DFT results

crystal	space group	method	result
Zn4NiRh2	I4/mmm	hybrid DFT (HSE06)	volume of the conventional unit cell (Z = 2) 201.2 Å³
Pb2SSe	P-4m2	LAK	cell volume V 159.0 Å³; number of atoms in the cell 4; volume per atom 39.75 Å³
AlZr4N2	Cmcm	r²SCAN+rVV10	unit cell volume (Z = 4) 440.7 Å³
IrIn2O6	P4_2/mnm	DFT (r2SCAN)	conventional cell volume 220.9 Å³; number of formula units Z 2
Ir2Ge5	C2/c	DFT (r2SCAN)	unit cell volume 473.2 Å³; number of atoms in the cell 28
WSnO5	P-1	r²SCAN+rVV10	conventional cell volume 847.0 Å³; number of atoms in the cell 70
Cu2SnS3 (dicopper tin trisulfide)	Cc	DFT (r2SCAN)	unit cell volume 479.2 Å³; number of formula units Z 4
AlLiCu4	C2/m	DFT (PBEsol)	conventional cell volume (Z = 2) 143.0 Å³; volume per atom 11.91 Å³
PdNi4Fe3	Cmmm	DFT (PBEsol)	unit cell volume (16 atoms) 180.8 Å³; volume per atom 11.30 Å³
ZrRhBi	F-43m	vdW-DF3-opt1	unit-cell volume (Z = 4) 260.6 Å³; volume per atom 21.72 Å³
Cu2ZnMnAs2O8	C2/m	DFT (r2SCAN)	volume of the unit cell (28 atoms) 317.2 Å³; volume per atom 11.33 Å³
ZrCs2Te3O12	R-3m	DFT (r2SCAN)	unit cell volume (hexagonal axes, 54 atoms) 834.3 Å³
IrSr3Ba6	Cmcm	DFT (r2SCAN)	cell volume (Z = 4) 2292 Å³; volume per atom 57.31 Å³
RuMg2Br6	R-3	r²SCAN+rVV10	cell volume (hexagonal axes, Z = 3) 681.8 Å³
LiNiVO4 (lithium nickel vanadate)	P4_122	r²SCAN+rVV10	volume of the unit cell 269.9 Å³; number of formula units Z 4
Ni5Zn3Mg7O15	P1	r²SCANh	volume of the conventional unit cell (60 atoms) 552.6 Å³; volume per atom 9.210 Å³
Nb2Se9	P-1	r²SCAN+rVV10	unit cell volume (22 atoms) 571.1 Å³
CsCl-type RuTi	-	r²SCAN+D4	cell volume V 28.68 Å³; number of formula units Z 1
Zn2SeTe	R3m	Stillinger-Weber (force field)	cell volume (hexagonal axes, 12 atoms) 307.6 Å³
In2S3 (indium sulfide)	Fddd	DFT (r2SCAN)	cell volume (Z = 16) 1846 Å³
Zn2WTi3	P4/mmm	r²SCAN+D3(BJ)-ATM	unit cell volume 92.66 Å³; number of atoms in the cell 6
IrTlTeCl2	Pnma	r²SCAN+rVV10	volume of the conventional unit cell 501.0 Å³; number of formula units Z 4
HfZrS3Te	Cm	r²SCAN+D3(BJ)	conventional cell volume 600.5 Å³; number of formula units Z 4
MgSiN2 (magnesium silicon nitride)	R-3m	DFT (PBEsol)	cell volume V (hexagonal axes) 101.2 Å³; number of formula units Z 3; volume per atom 8.429 Å³
Y4HfAu5	P4/mmm	DFT (PBEsol)	unit cell volume (10 atoms) 215.9 Å³; volume per atom 21.59 Å³
SnPbBa2O6	P4/mmm	optB88-vdW+U	cell volume (10 atoms) 155.0 Å³
GaInN2	Pna2_1	DFT (r2SCAN)	unit cell volume 213.0 Å³; number of atoms in the cell 16
CeB6 (cerium hexaboride)	Pm-3m	revPBE+U	unit cell volume 70.85 Å³; number of atoms in the cell 7
Fe2PO4F3	C2	DFT (PBE)	cell volume (Z = 2) 428.6 Å³; volume per atom 21.43 Å³
GaNiCo8W2	P3m1	DFT (PBEsol)	volume of the conventional unit cell (12 atoms) 135.7 Å³; volume per atom 11.31 Å³
In7NP6	Imm2	PET-MAD-S 1.6+D3(BJ) (machine-learned potential)	volume of the unit cell (Z = 2) 662.5 Å³; volume per atom 23.66 Å³
α-rhenium dioxide	-	DFT (PBE)	unit cell volume 131.9 Å³; number of atoms in the cell 12